First-principles data

Formula	Symmetry	System	Theory	Remark	Result
Sc2WO6	P42/mnm	Mn on Sc's site	r2SCAN with HSE06 band edges	further charges may be stable	transition level above valence band (+3/+2) 0.39 eV; transition level below conduction band (+3/+2) 3.54 eV; transition level above valence band (+2/+1) 0.48 eV; transition level below conduction band (+2/+1) 3.45 eV; transition level above valence band (+1/0) 1.88 eV; transition level below conduction band (+1/0) 2.05 eV
Mg6TiO8	Fm-3m	interstitial Mg	HSE06	further charges may be stable	transition level above valence band (+2/+1) 4.30 eV; transition level below conduction band (+2/+1) 1.17 eV
glassy O-La-Hf (18.2 at.% La and 18.2 at.% Hf, balance O)	-	Li(i), site-averaged	r²SCAN	the same calculation in HSE06 failed its lab check; a learned potential made the glass	transition level above valence band (+1/0) 3.67 eV
β-Si3N4	-	V(Si)-C(Si)	r²SCAN	C_Si–v_Si(-4) may not be converged; some electrons of C_Si–v_Si(-6) may be the host's own; C_Si–v_Si(-6) may not be converged; C_Si–v_Si can rearrange into a lower defect	transition level above valence band (-4/-6) 4.69 eV